[r²SCAN+rVV10] SbB3N3F3 (P21, no. 4): magnetic moment = 0.00 μB per formula unit
[r²SCAN] Na2Pb2OsO6 (C2/m): magnetic moment = 2.00 μB per formula unit
[PBE] K2HfSb2 (Ibam, no. 72): magnetic moment = 0.00 μB per formula unit
[r²SCAN] CoSn4 (Ccce): magnetic moment = 0.00 μB per formula unit
[r²SCAN] Mn5SiC2 (Cmcm, no. 63): magnetic moment = 12.57 μB per formula unit
[r²SCAN] Sc2OSe2 (Pnma, no. 62): magnetic moment = 0.00 μB per formula unit
[r²SCAN+rVV10] ZnAl2S4 (zinc thioaluminate) (R3m, no. 160): magnetic moment = 0.00 μB per formula unit
[r²SCAN] SbFeO3 (R3c, no. 161): magnetic moment = 0.00 μB per formula unit
[r²SCAN] U2AsN2 (P-3m1, no. 164): magnetic moment = 3.0 μB per formula unit
[r²SCAN] SnSe (I41/amd): magnetic moment = 0.00 μB per formula unit
[r²SCAN] Ti3Fe2Zn (P4/mmm, no. 123): magnetic moment = 0.30 μB per formula unit
[LAK] BaSc2FeO6 (R-3, no. 148) (remark: another spin order may be lower): magnetic moment = 2.0 μB per formula unit
[r²SCAN] ZrMnNi4 (F-43m): magnetic moment = 5.15 μB per formula unit
[r²SCAN] RaBeSiS4 (I-4, no. 82): magnetic moment = 0.00 μB per formula unit
[r²SCAN] Ca2Mg2Fe6O13 (Pm) (remark: another spin order may be lower): magnetic moment = 10.07 μB per formula unit
[WC] MnFe2Al (I4/mmm, no. 139): magnetic moment = 0.00 μB per formula unit
[r²SCAN] LiAlB4C4 (C2/m, no. 12): magnetic moment = 0.00 μB per formula unit
[PBEsol] Li2FeCoO4 (Imm2) (remark: another spin order may be lower): magnetic moment = 1.00 μB per formula unit
[r²SCANh] Cu2GaAlS4 (P-4m2, no. 115): magnetic moment = 0.00 μB per formula unit
[r²SCAN+D3(BJ)] Ag2RuBr6 (R-3, no. 148): magnetic moment = 2.00 μB per formula unit
[r²SCAN] IrAsO4 (I41md, no. 109): magnetic moment = 0.00 μB per formula unit
[r²SCAN] CoRh2Ir (I-4m2, no. 119): magnetic moment = 2.79 μB per formula unit
[r²SCAN] TaNi7 (C2/m, no. 12) (remark: another spin order may be lower): magnetic moment = 2.04 μB per formula unit
[r²SCAN+U] FeVO4 (iron vanadate) (Cc, no. 9): magnetic moment = 0.00 μB per formula unit